DFT results

We ran r2SCAN+rVV10 and r2SCAN on TlNbOBr₄ in C2 and found that its maximum squared thickness-shear coupling factor is 3.9 %, its largest effective transverse piezoelectric coefficient of a clamped film is 0.26 C/m² and its maximum thin-film energy harvesting figure of merit is 1.0 GPa.

When Ag2CdSnS4 in Pc is calculated with r2SCAN+rVV10 and r2SCAN, the maximum squared thickness-shear coupling factor is 7.3 %, the largest effective transverse piezoelectric coefficient of a clamped film is 0.53 C/m² and the maximum thin-film energy harvesting figure of merit is 3.2 GPa.

We ran r²SCAN on GaAs3O9 in Cc and found that its maximum squared thickness-shear coupling factor is 1.0 %, its largest effective transverse piezoelectric coefficient of a clamped film is 0.19 C/m² and its maximum thin-film energy harvesting figure of merit is 0.56 GPa.

We ran r2SCAN+rVV10 and r2SCAN on Mg3BiSb in P3m1 and found that its maximum squared thickness-shear coupling factor is 0.5 %, its largest effective transverse piezoelectric coefficient of a clamped film is 0.20 C/m² and its maximum thin-film energy harvesting figure of merit is 0.16 GPa.

We ran r²SCAN on Ca₂YBiO₆ in R3 and found that its maximum squared thickness-shear coupling factor is 2.2 %, its largest effective transverse piezoelectric coefficient of a clamped film is 0.51 C/m² and its maximum thin-film energy harvesting figure of merit is 1.9 GPa.

When Ba₂MgAsP in Cmc2₁ is calculated with r2SCAN+rVV10 and r2SCAN, the maximum squared thickness-shear coupling factor is 4.7 %, the largest effective transverse piezoelectric coefficient of a clamped film is 0.51 C/m² and the maximum thin-film energy harvesting figure of merit is 1.9 GPa.

When InNb₃(PO₄)₆ in R3 is calculated with r²SCAN, the maximum squared thickness-shear coupling factor is 0.2 %, the largest effective transverse piezoelectric coefficient of a clamped film is 0.19 C/m² and the maximum thin-film energy harvesting figure of merit is 0.38 GPa.

We ran r2SCAN+U and HSE06 on Ca4Mn3O3(BO3)3(CO3) in P63 and found that its maximum squared thickness-shear coupling factor is 0.1 %, its largest effective transverse piezoelectric coefficient of a clamped film is 0.14 C/m² and its maximum thin-film energy harvesting figure of merit is 0.21 GPa.

We ran r2SCAN+U and HSE06 on CaCo₃(CO₃)₄ in P1 and found that its maximum squared thickness-shear coupling factor is 4.7 %, its largest effective transverse piezoelectric coefficient of a clamped film is 0.72 C/m² and its maximum thin-film energy harvesting figure of merit is 6.4 GPa.

We ran r2SCAN+rVV10 and r2SCAN on ordered Cd₀.₈Zn₀.₂Se in R3m and found that its maximum squared thickness-shear coupling factor is 1.6 %, its largest effective transverse piezoelectric coefficient of a clamped film is 0.22 C/m² and its maximum thin-film energy harvesting figure of merit is 0.6 GPa.

We ran r²SCAN on GePN₃ in P2₁ and found that its maximum squared thickness-shear coupling factor is 4.1 %, its largest effective transverse piezoelectric coefficient of a clamped film is 0.57 C/m² and its maximum thin-film energy harvesting figure of merit is 4.2 GPa.

When InGa₂F₉ in P321 is calculated with r²SCAN, the maximum squared thickness-shear coupling factor is 5.0 %, the largest effective transverse piezoelectric coefficient of a clamped film is 0.32 C/m² and the maximum thin-film energy harvesting figure of merit is 1.9 GPa.

We ran r2SCAN+rVV10 and r2SCAN on PdSeS in P212121 and found that its maximum squared thickness-shear coupling factor is 0.0 %, its largest effective transverse piezoelectric coefficient of a clamped film is 0.03 C/m² and its maximum thin-film energy harvesting figure of merit is 0.01 GPa.

We ran r²SCAN on ScSnTaO₆ in P4₂nm and found that its maximum squared thickness-shear coupling factor is 0.3 %, its largest effective transverse piezoelectric coefficient of a clamped film is 0.39 C/m² and its maximum thin-film energy harvesting figure of merit is 0.79 GPa.

When ZnFeO(PO₄) in Cc is calculated with r2SCAN+U and HSE06, the maximum squared thickness-shear coupling factor is 9.7 %, the largest effective transverse piezoelectric coefficient of a clamped film is 1.24 C/m² and the maximum thin-film energy harvesting figure of merit is 10.9 GPa.